Q: What does r2SCAN+U give for monoclinic LiNiPt₂O₆ (space group #12)?
A: The Ni-site μ_spin magnitude (incl. SOC) is 1.14 μ_B.

Q: What does r2SCAN+rVV10 give for triclinic CsPH₂Cl₈ (space group #2)?
A: The occupied Cl 3p band centre relative to the VBM is -1.89 eV.

Q: What does DFT-r2SCAN give for tetragonal Ta₂B (space group #140)?
A: The bulk elastic modulus is 261 GPa.

Q: What does DFT-r2SCAN give for rhombohedral Ca₃TiTa₃N₈ (space group #166)?
A: The L* is 60, the CIELAB a* is -5, the b* (CIELAB color) is -7 and the C*ab is 8.

Q: What does DFT (LDA) give for monoclinic BaSrIrAl (space group #8)?
A: The density of states within about 0.4 eV of the Fermi energy is 0.767 states/eV per atom.

Q: What does r2SCAN+rVV10 give for orthorhombic TiOF₂ (space group #20)?
A: The 3d-projected electron count per Ti site in the occupied bands is 1.8, the occupied Ti 3d band centre relative to the VBM is -2.92 eV, the 2p-projected electron count per O site in the occupied bands is 4.7, the occupied O 2p band centre relative to the VBM is -1.38 eV, the 2p-projected electron count per F site in the occupied bands is 5.5 and the occupied F 2p band centre relative to the VBM is -2.94 eV.

Task: estimate the DFT-r2SCAN result for TmRe2 (space group P63/mmc) (remark: metallic, and in good metals electrons carry most of the heat).
Answer: bulk/shear modulus ratio 3.52, longitudinal elastic wave velocity (vl) 4.32 km/s, vt 1.96 km/s, average acoustic velocity 2.21 km/s, ΘD 251 K and minimum lattice thermal conductivity 0.67 W/m·K

Task: estimate the vdW-DF-C09 result for Au at the Cu position in rhombohedral PdCuF₆ (space group #148) (sublattice concentration 1/4) (remark: doubtful: a missing or small moment may come from starting with too little spin, or none).
Answer: density of states within about 0.4 eV of the Fermi energy 0.463 states/eV per atom, spin polarisation in the vicinity of the Fermi level -43.14 % and net magnetic moment of the simulation cell (spin only) 2.506 μ_B